Computed values

Hg3STe2 [Cmc21] was studied in SG4, where its cell volume equals 749.3 Å³ and its number of atoms in the cell equals 24.
TaVO4 [I41md] was studied in DFT-PBEsol, where its cell volume V (Z = 4) equals 260.9 Å³ and its volume per atom equals 10.87 Å³.
Nb2MoAl [Pm-3m] was studied in DFT-PBEsol, where its unit cell volume equals 264.4 Å³, its number of atoms in the cell equals 16 and its volume per atom equals 16.52 Å³.
Al32Si16Te15S [P-4] was studied in HSEsol, where its unit cell volume equals 1637 Å³, its number of formula units Z equals 1 and its volume per atom equals 25.58 Å³.
Within DFT-r2SCAN, Co5Al3O12 [Pc] is found to have a conventional cell volume of 338.8 Å³ and a number of atoms in the cell of 40.
ErZrRu2 [P4/mmm] was studied in DFT-r2SCAN, where its volume of the conventional unit cell (Z = 1) equals 72.04 Å³.
ordered Mg0.5Zn0.5Te [P63mc] was studied in DFT-PBE, where its cell volume V equals 262.8 Å³ and its number of atoms in the cell equals 8.
Within DFT-r2SCAN, CaAu6Zn2 [P6/mmm] is found to have a conventional cell volume (Z = 1) of 189.8 Å³ and a volume per atom of 21.09 Å³.
Within DFT-r2SCAN, MgHg5S3Te3 [P3m1] is found to have a unit cell volume of 364.3 Å³ and a number of formula units Z of 1.
HgAuF5 [P-1] was studied in r2SCAN+rVV10, where its cell volume equals 94.22 Å³ and its number of formula units Z equals 1.
Within DFT-r2SCAN, Sn5GeSi3C3 [Cm] is found to have a volume of the unit cell (24 atoms) of 493.2 Å³ and a volume per atom of 20.55 Å³.
germanium diselenide [P21/c] was studied in r2SCAN+D3(BJ), where its conventional cell volume equals 677.0 Å³ and its number of atoms in the cell equals 24.